Computed values

## GaTi2N [P6_3/mmc], double counting: following, bands: r2scan, kelvin: 600, wavelength: 5000
r2SCAN+DMFT at 600 K with no U on the anions, paramagnetic, from the conductivity under 0.5 eV results
DMFT plasma frequency from the optical conductivity below 0.5 eV: 3.94 eV